First-principles data

PBE+D3 gives Ti3SiC2 (space group P63/mmc) a magnetic moment per formula unit of 0.00 μB.
HSE06+D3 gives BiSb2Te3 (space group P-3m1, no. 164) a magnetic moment of 0.00 μB per formula unit.